- In4NiYb [Cmcm, #63]: r2SCAN resistivity–mean free path product along the worst axis 24.8 ×10⁻¹⁶ Ω m²
- pentaniobium trisilicide [I4/mcm, #140]: r2SCAN resistivity–mean free path product along the worst axis 18.8 ×10⁻¹⁶ Ω m²
- Ni2YP2 [I4/mmm, #139]: r2SCAN resistivity–mean free path product along the worst axis 17.6 ×10⁻¹⁶ Ω m²
- CuLaSb2 [P4/nmm, #129]: r2SCAN+rVV10 resistivity–mean free path product along the worst axis 84.4 ×10⁻¹⁶ Ω m²